Calculated properties

Task: estimate the HSE result for CuNiF$_{5}$ (space group Immm).
Answer: sizes of the largest moments within atomic spheres (Ni) 1.71 μB, sizes of the largest moments within atomic spheres (Cu) 1.27 μB and sizes of the largest moments within atomic spheres (F) 0.11 μB

Task: estimate the HSE result for Ti₅KSe₈ (space group C2/m).
Answer: sizes of the largest moments within atomic spheres (Ti) 0.79 μB